MACE-MPA-0 (machine-learned potential) run on KMnF4 in P21/c finished: unit cell volume = 373.9 Å³, number of atoms in the cell = 24
PET-MAD-S 1.6 (machine-learned potential) run on In2GaAl2As5 in C2/m finished: unit cell volume = 404.5 Å³, number of atoms in the cell = 20, volume per atom = 20.22 Å³